Compound  Space group  System  Method  Remark  Result
Cu<sub>2</sub>NiSiSe<sub>4</sub>  Fmm2  -  r2SCAN  -  nearest-neighbour Si–Se distance 2.30 Å; nearest-neighbour Ni–Se distance 2.38 Å; nearest-neighbour Cu–Se distance 2.39 Å
Ba<sub>2</sub>MnS<sub>3</sub>  Cmcm  -  r2SCAN+SOC  -  magnetic anisotropy constant K 0.035 MJ/m³; anisotropy energy E<sub>ani</sub> 0.038 meV per magnetic atom
Mg<sub>2</sub>AlSbO<sub>6</sub>  R3  -  r2SCAN  signs depend on the cell's orientation  r<sub>13</sub>^ion -1.20 pm/V; r<sub>33</sub>^ion -0.19 pm/V; r<sub>22</sub>^ion 0.04 pm/V; r<sub>11</sub>^ion -0.04 pm/V; r<sub>41</sub>^ion 0.09 pm/V; r<sub>51</sub>^ion 0.03 pm/V
Ag<sub>3</sub>Sc<sub>3</sub>ZrS<sub>8</sub>  R-3m  hole carriers  r2SCAN+SOC  -  (PF/τ)_max (300 K) 29 ×10¹⁰ W/(m K² s); (PF/τ)_max (600 K) 55 ×10¹⁰ W/(m K² s); (PF/τ)_max (900 K) 75 ×10¹⁰ W/(m K² s)
CdCl<sub>2</sub>(0001) [R-3m]/BaSe(100) [Fm-3m] stack  -  -  r2SCAN+rVV10  -  ideal work of separation (W<sub>sep</sub>) 0.239 J/m²; shortest distance across the interface 3.56 Å; interfacial dipole energy -0.00715 eV
Li<sub>2</sub>TcI<sub>6</sub>  R-3  -  r2SCAN+rVV10  -  EFG tensor eigenvalue V<sub>zz</sub> for Li 0.00 ×10²¹ V/m²; EFG tensor eigenvalue V<sub>zz</sub> for Tc -0.28 ×10²¹ V/m²; EFG asymmetry parameter η at the Tc site 0.62; absolute value of the nuclear quadrupole coupling constant of technetium 0.883 MHz; highest-frequency Tc NQR line 0.142 MHz; EFG tensor eigenvalue V<sub>zz</sub> for I 45.4 ×10²¹ V/m²
La<sub>2</sub>Rh<sub>4</sub>GaSi<sub>3</sub>  P-4m2  -  r2SCAN  -  Fermi-level DOS projected onto La 5d orbitals (per eV per La atom) 0.80; Fermi-level DOS projected onto La 4f orbitals (per eV per La atom) 0.090; Fermi-level DOS projected onto Rh 4d orbitals (per eV per Rh atom) 0.46; Fermi-level DOS projected onto Ga 4s orbitals (per eV per Ga atom) 0.044; Fermi-level DOS projected onto Ga 4p orbitals (per eV per Ga atom) 0.58; Fermi-level DOS projected onto Si 3p orbitals (per eV per Si atom) 0.46
SrGe2  P-3m1  -  r2SCAN+SOC  The undoped crystal's own electrons and holes change the coefficient by 10 μV/K or more up to 10²⁰ per cm³ at 300 K, up to 10²⁰ at 600 K and up to 10²⁰ at 900 K, and the second set's often at heavier doping and lower temperature too. Those values, of which some even have their sign reversed, hang on the overlap, and on giving electrons and holes the same relaxation time. r2SCAN can close a real gap. HSE06 gives these bands no gap  Seebeck coefficient S (undoped, DOS scattering, 300 K) 17 μV K⁻¹; Seebeck coefficient S (undoped, DOS scattering, 600 K) 35 μV K⁻¹; Seebeck coefficient S (undoped, DOS scattering, 900 K) 35 μV K⁻¹
Sc<sub>3</sub>Ti<sub>2</sub>NbN<sub>6</sub>  C2/m  -  r2SCAN  -  absolute value of the nuclear quadrupole coupling constant of niobium 8.35 MHz; highest-frequency Nb NQR line 1.39 MHz
La<sub>2</sub>CuInS<sub>5</sub>  Cmc2<sub>1</sub>  -  HSE06  -  calculated lowest direct bandgap 1.06 eV; calculated SOC-corrected band gap 1.06 eV
Y<sub>2</sub>AuSe  Cmcm  -  r2SCAN  -  Bader partial charge averaged over Y sites 1.75 e; Bader partial charge averaged over Au sites -1.90 e; Bader partial charge averaged over Se sites -1.60 e
Ba<sub>2</sub>PdAu  P4/mmm  -  r2SCAN  -  5p orbital population per Ba atom (occupied states) 6.0; band center ε_5p − E<sub>F</sub> of occupied Ba states -14.19 eV; 4d orbital population per Pd atom (occupied states) 9.7; band center ε_4d − E<sub>F</sub> of occupied Pd states -2.48 eV; 5d orbital population per Au atom (occupied states) 9.8; band center ε_5d − E<sub>F</sub> of occupied Au states -4.74 eV
In<sub>x</sub>Ga<sub>1−x</sub>As (x = 0.3125)/In<sub>x</sub>Ga<sub>1−x</sub>P (x = 0.875) heterostructure, (001) orientation, at the in-plane lattice constant of InP  -  -  HSE06+SOC  -  conduction-band edge of In<sub>0.875</sub>Ga<sub>0.125</sub>P above that of In<sub>0.3125</sub>Ga<sub>0.6875</sub>As 0.290 eV; valence-band edge of In<sub>0.3125</sub>Ga<sub>0.6875</sub>As above that of In<sub>0.875</sub>Ga<sub>0.125</sub>P 0.466 eV; calculated E<sub>g</sub>(In<sub>0.3125</sub>Ga<sub>0.6875</sub>As) 0.589 eV; calculated E<sub>g</sub>(In<sub>0.875</sub>Ga<sub>0.125</sub>P) 1.345 eV
Y<sub>2</sub>OTe<sub>2</sub>  Ibam  -  r2SCAN+rVV10  -  band gap pressure coefficient -54.1 meV/GPa; calculated change in band gap per unit volumetric strain 3.77 eV; calculated volume deformation potential of the minimum direct band gap 3.73 eV; incompressibility K 69.7 GPa
CaCuIn<sub>3</sub>  I4mm  -  r2SCAN  -  plasma frequency 5.89 eV; v<sub>F</sub>,rms 9.14 ×10⁵ m/s; ρλ 13.4 ×10⁻¹⁶ Ω m²; smallest principal plasma frequency 5.40 eV; largest intraband plasma frequency 6.12 eV; ρ<sub>0λ</sub> along the best axis 12.9 ×10⁻¹⁶ Ω m²
chalcopyrite ZnGeP<sub>2</sub>  -  -  r2SCAN  -  shear modulus 55 GPa; elastic modulus (E) 136 GPa
Ba<sub>3</sub>PdIn<sub>3</sub>Sn<sub>2</sub>  P-62m  -  r2SCAN  -  5p orbital population per Ba atom (occupied states) 6.0; band center ε_5p − E<sub>F</sub> of occupied Ba states -13.59 eV; 4d orbital population per Pd atom (occupied states) 9.4; band center ε_4d − E<sub>F</sub> of occupied Pd states -2.58 eV; 5s orbital population per In atom (occupied states) 1.3; band center ε_5s − E<sub>F</sub> of occupied In states -5.16 eV
Hf<sub>4</sub>Fe<sub>3</sub>Al<sub>16</sub>  P4/mmm  -  r2SCAN  -  ⟨V<sub>Bader</sub>⟩(Hf) 16.2 Å^3; ⟨V<sub>Bader</sub>⟩(Fe) 29.2 Å^3; ⟨V<sub>Bader</sub>⟩(Al) 13.4 Å^3
La<sub>6</sub>Sn<sub>3</sub>N<sub>2</sub>  I4/mmm  -  r2SCAN  -  5p orbital population per Sn atom (occupied states) 3.1; band center ε_5p − E<sub>F</sub> of occupied Sn states -1.16 eV; 2p orbital population per N atom (occupied states) 3.9; band center ε_2p − E<sub>F</sub> of occupied N states -2.81 eV
GaScSeTe2  R-3m  -  r2SCAN+rVV10  -  lowest zone-centre optic mode frequency (negative when imaginary) -56.44 cm⁻¹
Li(110) [Im-3m]/La<sub>10</sub>Si<sub>8</sub>O<sub>3</sub>(10-10) [P6/mmm] stack  -  -  r2SCAN+rVV10  -  ideal work of separation (W<sub>sep</sub>) 1.32 J/m²; shortest distance across the interface 2.63 Å; contact potential difference 0.279 eV
Ba2Mg3H10  C2/m  at 600 K  r2SCAN  -  κ<sub>lat</sub> 2.2 W m⁻¹ K⁻¹; κ<sub>L</sub> (isotopically pure) 2.3 W m⁻¹ K⁻¹; κ<sub>lat</sub> (grain size 100 nm) 1.9 W m⁻¹ K⁻¹; lattice component of thermal diffusivity 0.87 mm²/s; volumetric heat capacity at constant volume 2.55 MJ/(m³ K); anharmonic phonon linewidth as a percentage of phonon frequency (weighted by heat capacity) 7.5
NiMnF<sub>6</sub>  R-3  absolute temperature 300 K  r2SCAN+U  -  third-order force as a percentage of the second-order force for classical thermal displacements 17; four-phonon percentage of the total scattering rate of heat-carrying phonons 9; percentage contribution of tunneling to thermal conductivity 3
Cu2ZnSnSe3S  P1  holes  r2SCAN+SOC  The undoped crystal's own electrons and holes change the coefficient by 10 μV/K or more up to 10¹⁸ per cm³ at 300 K, up to 10¹⁹ at 600 K and up to 10²⁰ at 900 K, and the second set's often at heavier doping and lower temperature too. Those values, of which some even have their sign reversed, hang on the gap, and on giving electrons and holes the same relaxation time. r2SCAN usually makes a gap too narrow. HSE06 gives these bands a gap of 0.86 eV  thermoelectric power (TEP) at 900 K with doping of 1e+18 per cubic centimetre -79 μV K⁻¹; thermoelectric power (TEP) at 900 K with doping of 1e+19 per cubic centimetre 7 μV K⁻¹; thermoelectric power (TEP) at 900 K with doping of 1e+20 per cubic centimetre 295 μV K⁻¹; thermoelectric power (TEP) at 900 K with doping of 1e+21 per cubic centimetre 160 μV K⁻¹